Computed values

ZrIrCoZn (F-43m), (110) surface, 6.5 Å film
functional: DFT-PBEsol
theoretical electronic band gap: 0.00 eV

Ta₂Ni₃ intermetallic (P4/nmm, No. 129)
functional: DFT-PBEsol
ΔH_f: -0.31 eV atom⁻¹

MgCd₃S₂Se₂ (Fmm2, No. 42)
functional: PET-OMat-S (machine-learned potential)
volume: 27.2 Å³ per atom

SrCaZn₂Sn₂ intermetallic (P-3m1, No. 164), 119Sn Mössbauer spectrum
functional: DFT-r2SCAN
Sn isomer shift relative to CaSnO₃ or SnO₂: 1.73 mm/s
quadrupolar splitting for Sn: 0.36 mm/s
V_zz(Sn): -4.30 ×10²¹ V/m²
η of the EFG at Sn: 0.00

CuAg (P6/mmm), on the lattice of CuIn
functional: WC
average DOS within approximately ±0.2 eV of the Fermi level: 0.324 states/eV per atom

KSb(CO₃)₂ (C2/c, No. 15)
functional: DFT-r2SCAN
3p-projected electron count per K site in the occupied bands: 6.0
centre of gravity of the occupied K 3p states with respect to the top of the valence band: -11.40 eV
5s-projected electron count per Sb site in the occupied bands: 1.8
centre of gravity of the occupied Sb 5s states with respect to the top of the valence band: -5.88 eV
5p-projected electron count per Sb site in the occupied bands: 1.4
centre of gravity of the occupied Sb 5p states with respect to the top of the valence band: -3.59 eV

palladium bismuth phosphide (Pd₈BiP₂) (C2/m, No. 12)
functional: DFT-r2SCAN
energy width ΔE of the hyperbolic window: 0.00 eV
average imaginary part of the interband relative permittivity (800–2500 nm): 38

NiTi2NbN5 (Cm)
functional: DFT-r2SCAN
ΔH_f: -1.10 eV atom⁻¹

Cs2Rb3Br5 (C2/m), Sr on Rb's site, site 2a at 0 0 0
functional: DFT-HSE06
ε(0/+) − E_v: 4.99 eV
donor ionization energy (0/+): 0.21 eV

RuGa₂ intermetallic (Fddd, No. 70), holes
functional: HSE06+SOC
thermoelectric power (TEP) at 300 K with doping of 1e+18 per cubic centimetre: 289 μV/K
thermoelectric power (TEP) at 300 K with doping of 1e+19 per cubic centimetre: 117 μV/K
thermoelectric power (TEP) at 300 K with doping of 1e+20 per cubic centimetre: 52 μV/K

HfW₃Se₇Te (P3m1, No. 156)
functional: r2SCAN+rVV10
remark: doubtful: it includes the strain energy of another functional's geometry
ΔH_f: -0.67 eV atom⁻¹

zinc rhodium selenide (ZnRh₂Se₄) (Fd-3m, No. 227), Mn_Rh
functional: r2SCAN with HSE06 band edges
number of unpaired electrons per defect of charge +1: 3
number of unpaired electrons per defect of charge 0: 4
number of unpaired electrons per defect of charge -1: 5